DFT results

- potassium hexafluorophosphate in R-3, +5.4% shear deformation between [0001] and [11-20]: r²SCAN avg. NN distance rNN 1.769 Å, shortest F–neighbor distance in the first coordination shell 1.616 Å, distance from F to its farthest first-shell neighbor 1.620 Å
- In2 P1 Sb1 in R3m: GGA-PBEsol lowest Γ-point phonon frequency excluding acoustic modes (imaginary reported as negative) 27.76 cm⁻¹
- Ir1 Mg1 Sc1 Sn1 in F-43m: r²SCAN bulk modulus 128 GPa
- Ge2 Ni2 Np1(100) surface in I4/mmm, t_film = 4.0 Å: r²SCAN (remark: not the ground state; doubtful: it includes the strain energy of another functional's geometry) surface energy per unit area 1.3 J m⁻²
- Cr1 La1 Mg1 O6 Sn1 in Pc: r2SCAN+U elastic constant C44 79.9 GPa, elastic constant C55 87.7 GPa, elastic constant C66 92.4 GPa, elastic constant C15 -0.3 GPa, elastic constant C25 -0.3 GPa, elastic constant C35 1.5 GPa
- hexagonal GaS (0001)/cubic PbTe (100) interface, lattice match 2: r2SCAN+rVV10 interface separation energy 0.283 J m⁻², minimum distance across the interface d_min 3.75 Å, dipole-induced potential shift at the interface 0.0202 eV
- Pd16 S7 in I-43m, V_{Pd}× defect, 8c site (0.12, 0.12, 0.12), under Pd-rich conditions: r²SCAN ΔEf 0.5 eV
- Al3 Mg6 Sr2 in P-62m: r²SCAN Drude plasma frequency 3.64 eV, √⟨v_F²⟩ 4.94 ×10⁵ m/s, bulk resistivity × electron mean free path 19.4 ×10⁻¹⁶ Ω m², minimum plasma energy ħω_p 2.82 eV, maximum Drude plasma frequency 4.89 eV, ρ × λ (best axis) 11.1 ×10⁻¹⁶ Ω m²